DFT results

Crystal & Space group & Theory & Result \\
\hline
MoRu & Pmmn & r2SCAN & unit cell volume (4 atoms) 58.73 Å³ \\
BaO$_6$Ra$_2$Te & R$\bar{3}$, #148 & r2SCAN & cell volume (hexagonal axes, 30 atoms) 528.9 Å³ \\
Au4Be3 & P4/mmm & r2SCAN & volume of the conventional unit cell 97.93 Å³; number of formula units Z 1 \\
LaAl2GaO6 & R3 & PBEsol & conventional cell volume (hexagonal axes) 311.4 Å³; number of formula units Z 3 \\